formula; symmetry; theory; resistivity times mean free path along worst axis [×10⁻¹⁶ Ω m²]
TbRh2Ge2; I4/mmm, #139; DFT (r2SCAN); 20.9